Calculated properties

compound & space group & theory & AFQMC bulk modulus [GPa] & AFQMC atomic volume [Å3/atom] & AFQMC volume correction [%] \\
\hline
InAsO$_{3}$ & R3m & AFQMC on the volume (with the RPA's size correction) & 93.1 & 15.37 & -1.3 \\